Calculated properties

Task: estimate the DFT-r2SCAN result for ordered Ga0.5Al0.5As (P3m1, No. 156) (remark: doubtful: two programs disagree under PBEsol).
Answer: κL,c(300 K) 37.12 W/(m·K)
Experiment gives Ga0.5Al0.5As (alloy, F-43m) a thermal conductivity of 11 W/(m K) (alloy).